## LaLuTa2N4O2 (Fmm2)
DFT-PBEsol results
formation energy: -2.00 eV atom⁻¹

## Sc₃Fe₂Zn intermetallic (P4/mmm, No. 123)
DFT-r2SCAN results
formation energy: -0.10 eV atom⁻¹

## SrLaPd intermetallic (Pnma, No. 62)
r2SCAN+rVV10 results
formation energy: -0.46 eV atom⁻¹

## Hf₄MoIr₃ intermetallic (I4/mmm, No. 139)
DFT-HSE06 results
formation energy: -0.92 eV atom⁻¹

## RbTl2IrBr8 (P2/m)
r2SCAN+rVV10 results
formation energy: -0.77 eV atom⁻¹

## BaYB₁₂ (barium yttrium boride) (P4/mmm, No. 123)
r2SCAN+rVV10 results
formation energy: -0.50 eV atom⁻¹

## Hf₇P₃ (hafnium phosphide) (P6₃mc, No. 186)
DFT-PBEsol results
formation energy: -0.91 eV atom⁻¹

## VMoAs₂ (vanadium molybdenum arsenide) (P-3m1, No. 164)
MACE-MPA-0 (machine-learned potential) results
formation energy: -0.33 eV atom⁻¹

## SrNi₃ intermetallic (Cmcm, No. 63)
DFT-r2SCAN results
formation energy: 0.04 eV atom⁻¹

## Na₂SnCl₄F₂ (C2/m, No. 12)
DFT-HSE06 results
formation energy: -1.86 eV atom⁻¹

## HfTa₃Ga₂ intermetallic (Fmm2, No. 42)
DFT-r2SCAN results
formation energy: -0.36 eV atom⁻¹

## RbHgBiBr₆ (rubidium mercury bismuth bromide) (P312, No. 149)
DFT-PBEsol results
formation energy: -1.01 eV atom⁻¹

## Nb3Se2 (R-3m)
BEEF-vdW results
formation energy: -0.15 eV atom⁻¹

## KBiSe2 (R-3m)
rVV10 results
formation energy: -0.82 eV atom⁻¹

## Pd12AlSb3 (P4/mmm)
DFT-r2SCAN results
formation energy: -0.43 eV atom⁻¹

## Ba₂RuIr₃O₁₂ (barium ruthenium iridium oxide) (Cm, No. 8)
DFT-r2SCAN results
formation energy: -1.44 eV atom⁻¹